With DFT-r2SCAN, we obtain for CsSrRu4As4 (space group P4/nmm) a volume of the conventional unit cell of 445.0 Å³, a number of formula units Z of 2 and a volume per atom of 22.25 Å³.
Calculations on TaAgFr$_2$S$_4$ (space group C2) with r2SCAN+rVV10 yield a volume of the conventional unit cell of 524.0 Å³ and a number of atoms in the cell of 16.
With DFT-r2SCAN, we obtain for Pb$_2$TlMn$_2$As$_2$ (space group I4mm) a volume of the conventional unit cell of 341.2 Å³ and a number of atoms in the cell of 14.
With DFT-PBE, we obtain for A15 GaNb$_3$ a volume of the conventional unit cell of 139.0 Å³ and a number of formula units Z of 2.
With DFT-r2SCAN, we obtain for Li$_2$Na$_2$SSe (space group P4mm) a volume of the conventional unit cell of 111.3 Å³ and a number of formula units Z of 1.
Calculations on LiAgI2Br6 (space group P-1) with r2SCAN+rVV10 yield a volume of the conventional unit cell (10 atoms) of 307.9 Å³.
Calculations on NiMoTi$_2$ (space group Fm-3m) with DFT-r2SCAN yield a volume of the conventional unit cell (16 atoms) of 230.5 Å³.
Calculations on LaHBrI (space group P63mc) with r2SCAN+D3(BJ) yield a volume of the conventional unit cell of 222.2 Å³ and a number of formula units Z of 2.
Calculations on InNbCo$_2$ (space group Fm-3m) with DFT-r2SCAN yield a volume of the conventional unit cell (16 atoms) of 231.5 Å³.
With r2SCAN+D3(BJ), we obtain for GeSiC$_2$ (space group P-6m2) a volume of the conventional unit cell of 59.99 Å³ and a number of atoms in the cell of 4.
Calculations on Ti2MoN3 (space group P4/mmm) with DFT-PBEsol yield a volume of the conventional unit cell of 68.17 Å³ and a number of atoms in the cell of 6.
With r2SCAN+U, we obtain for Cu$_3$In$_2$CmO$_6$ (space group C2/m) a volume of the conventional unit cell (24 atoms) of 353.3 Å³.
With SCAN+rVV10, we obtain for Ti2PdAgAl2 (space group P-6m2) a volume of the conventional unit cell (6 atoms) of 92.91 Å³ and a volume per atom of 15.48 Å³.
Calculations on RhCrLa$_2$O$_6$ (space group I4/m) with DFT-PBE yield a volume of the conventional unit cell (20 atoms) of 244.2 Å³.
With PET-MAD-S 1.6 (machine-learned potential), we obtain for Al$_3$WTi$_2$ (space group Cmmm) a volume of the conventional unit cell of 188.2 Å³ and a number of atoms in the cell of 12.
With DFT-PBEsol, we obtain for SnAuSc (space group P-62m) a volume of the conventional unit cell (Z = 3) of 185.8 Å³ and a volume per atom of 20.65 Å³.
With EAM (force field), we obtain for CuCo (space group P-6m2) a volume of the conventional unit cell of 22.98 Å³ and a number of formula units Z of 1.
With DFT-r2SCAN, we obtain for Sn$_7$Co$_2$La$_3$ (space group Cmmm) a volume of the conventional unit cell of 593.5 Å³ and a number of atoms in the cell of 24.
Calculations on InRu$_3$V$_2$ (space group P4/mmm) with AM05 yield a volume of the conventional unit cell of 84.80 Å³ and a number of atoms in the cell of 6.
Calculations on Ge$_7$S$_2$Se$_2$Te$_3$ (space group C2/m) with optB88-vdW yield a volume of the conventional unit cell of 703.0 Å³ and a number of formula units Z of 2.
Calculations on FeAs$_2$O$_6$ (space group C2/m) with r2SCAN+U yield a volume of the conventional unit cell of 183.2 Å³ and a number of formula units Z of 2.
Calculations on Co$_3$Ru$_3$MoTi (space group P4mm) with DFT-r2SCAN yield a volume of the conventional unit cell (8 atoms) of 101.5 Å³ and a volume per atom of 12.68 Å³.
Calculations on CGe$_2$Si$_2$ (space group R3m) with HISS yield a volume of the conventional unit cell (hexagonal axes) of 497.9 Å³, a number of formula units Z of 6 and a volume per atom of 16.60 Å³.
With SOGGA, we obtain for Hf2AlGe2 (space group C2/m) a volume of the conventional unit cell (10 atoms) of 172.3 Å³.